When MnBi2O6 (P-31m) is calculated with r2SCAN+SOC (remark: not the ground state), the calculated band gap is 0.00 eV.
We ran r²SCAN on FeSiTi (Pnma) and found that its modulus of rigidity (G) is 98 GPa and its Young's modulus of elasticity is 245 GPa.
When Na2Pb2InBr7 (Imm2) is calculated with HSE, the calculated band gap is 2.67 eV.
When Zr2Ni5Ir (Pbam) is calculated with r²SCAN, the ΔEf is -0.49 eV atom⁻¹.
We ran TM on In-site Sn in Cl₆CsInPb (P312) (25% Sn) and found that its cell spin magnetic moment is 1.001 μB and its largest single-site spin moment (m_max) is 0.329 μB.
When AgGa₅Se₈ (P-42m) (at 300 K) is calculated with r2SCAN+rVV10, the lattice thermal conductivity κL of an individual 100 nm crystallite along the a axis is 2.6 W/m-K, the lattice contribution to the thermal conductivity along b within one grain of size 100 nm is 2.6 W/m-K and the intragranular κ_lat along the c axis (grain size 100 nm) is 0.44 W/m-K.
When Cl₆LiNaRe (P-31c) is calculated with r²SCAN, the ΔEf is -1.43 eV atom⁻¹.
When AlAmBa₂O₅ (P2₁) is calculated with r²SCAN, the Bader partial charge averaged over Ba sites is 1.55 e, the Bader partial charge averaged over Al sites is 2.54 e, the Bader partial charge averaged over Am sites is 1.99 e and the Bader partial charge averaged over O sites is -1.53 e.
When C₇H₉ClN₄O₂ (P-1) is calculated with r2SCAN + spin-orbit coupling, the SOC-induced valence-band spin splitting is 0.00 meV, the α (VB spin splitting) is 0.00 eV Å, the conduction-band spin splitting is 0.00 meV and the CB spin-splitting coefficient α is 0.00 eV Å.
When RuTa₂ (I4/mmm) is calculated with r²SCAN, the log-log slope of magnetic moment versus volume is 6.34.
When a (0 1 0)-oriented Li₂O₃Ta surface (C2/m) (4.4 Å film) is calculated with GGA-PBEsol, the specific surface energy is 2.03 J/m2.
When AlBa₂Mg (Cmcm) is calculated with r²SCAN, the C44 is 20.2 GPa, the C55 is 8.2 GPa and the C66 is 10.5 GPa.
When a ZnTe(110)/Ba₂OTe(001) heterostructure is calculated with r2SCAN+rVV10 with HSE06 band edges, the band offset VBM(film) − VBM(substrate) is -0.03 eV and the band offset CBM(film) − CBM(substrate) is -0.41 eV.
We ran r²SCAN on MnMoNb₄ (P4/mmm) and found that its density of states at the Fermi level is 0.59 per eV per atom.
When Cl₆CuTl₂V (P-3m1) is calculated with r2SCAN+U+rVV10, the valence band effective density of states Nv at room temperature is 9.9e+20 cm⁻³, the ΔE to next VB (same spin) is 0.00 eV and the ΔE to VB top of opposite spin is 0.11 eV.
When AlAu₂Sn (R-3m) is calculated with r²SCAN, the Au-5d N(EF) per eV per Au atom is 0.071, the Al-3p N(EF) per eV per Al atom is 0.30, the Sn-5s N(EF) per eV per Sn atom is 0.069 and the Sn-5p N(EF) per eV per Sn atom is 0.47.